First-principles data

[PBEsol+DMFT] Co2ZnSi [Fm-3m]: γ = 7.040 mJ/(mol K²)